## O2PbPt (Imma)
r2SCAN meta-GGA results
cell volume: 247.0 Å³
number of formula units Z: 4
volume per atom: 15.44 Å³

## V8Ge (I4/mmm)
r2SCAN+rVV10 results
volume of the unit cell (Z = 2): 239.2 Å³

## Ag2Si (R-3m)
HISS results
unit cell volume (hexagonal axes): 315.7 Å³
number of formula units Z: 6

## AlFeLa2O6 (I4/m)
DFT (PBEsol) results
remark: not the ground state
unit cell volume: 227.2 Å³
number of formula units Z: 2

## MnPd6Rh (C2/m)
r2SCAN meta-GGA results
volume of the unit cell: 237.0 Å³
number of atoms in the cell: 16
volume per atom: 14.81 Å³

## AlBaSi (P63/mmc)
r2SCAN+rVV10 results
unit-cell volume: 165.1 Å³
number of formula units Z: 2
volume per atom: 27.52 Å³

## germanium phosphide (P63/mmc)
r2SCAN meta-GGA results
unit cell volume: 185.1 Å³
number of formula units Z: 4

## ordered PbSnSe0.5Te1.5 (Cm)
PET-OMat-S (machine-learned potential) results
volume of the conventional unit cell: 527.1 Å³
number of atoms in the cell: 16

## Rb2SiSb2 (Ibam)
r2SCAN meta-GGA results
cell volume V (20 atoms): 790.4 Å³

## La2TiN2Se2 (I4/mmm)
HSE06 hybrid DFT results
cell volume (Z = 2): 260.5 Å³
volume per atom: 18.60 Å³

## beta-magnesium molybdate (C2/m)
PBE+U results
cell volume (Z = 8): 667.7 Å³

## Sr2ZnSb2 (Cmc21)
vdW-DF-cx results
conventional cell volume (Z = 4): 629.1 Å³
volume per atom: 31.45 Å³

## Pt3Ta (P4/mmm)
optB88-vdW results
unit-cell volume: 64.53 Å³
number of atoms in the cell: 4
volume per atom: 16.13 Å³

## Cl6LaPuRb (P-31c)
r2SCAN+rVV10 results
cell volume V (Z = 2): 624.8 Å³

## Cu2MgSr (R-3m)
MACE-MPA-0 (machine-learned potential) results
unit cell volume (hexagonal axes): 284.3 Å³
number of atoms in the cell: 12

## InTi3 (I4/mmm)
r2SCAN meta-GGA results
cell volume: 144.0 Å³
number of formula units Z: 2

## Al3As4In2Sb (R3m)
r2SCAN meta-GGA results
volume of the unit cell (hexagonal axes): 790.6 Å³
number of formula units Z: 3
volume per atom: 26.35 Å³

## FeMoNb4 (P4/mmm)
r2SCAN meta-GGA results
volume of the conventional unit cell (Z = 1): 99.18 Å³

## AgBaHfNaSe4 (I-4)
HSE06 hybrid DFT results
conventional cell volume (Z = 2): 471.7 Å³
volume per atom: 29.48 Å³

## Fe3Li2MoO8 (C2)
r2SCAN+U results
unit-cell volume: 609.8 Å³
number of formula units Z: 4

## AcAs2Li3 (P-3m1)
SevenNet-l3i5 (machine-learned potential) results
unit cell volume (Z = 1): 123.8 Å³

## In2AlAsSb2 (F222)
PET-OMat-S (machine-learned potential) results
unit-cell volume: 605.2 Å³
number of formula units Z: 4

## Rh2CuGa (Fm-3m)
DFT-LDA results
unit-cell volume: 201.4 Å³
number of atoms in the cell: 16

## MgN4Th2Zn (Pmma)
r2SCAN meta-GGA results
volume of the conventional unit cell: 224.5 Å³
number of formula units Z: 2